r²SCAN predicts that cubic Ca2Sn (Fm-3m) has a lowest ω_opt(Γ) (< 0 if imaginary) of 148.3 cm^-1, an average linear CTE at room temperature of 13.40 ×10⁻⁶ K⁻¹, an average Grüneisen parameter at room temperature of 1.199, a C_P(T = 300 K) of 73.17 J/(mol K) and a S(298.15 K) of 115.08 J/(mol K). r²SCAN predicts that Cu2Ag8In (C2/m) has an energy above the hull (EAH) of 69 meV per atom, a cohesive energy of 2.97 eV/atom, a N(E_F) of 0.27 per eV per atom, an unenhanced Sommerfeld coefficient γ of 6.9 mJ/(mol K²) and a theoretical density of 10 g/cm³.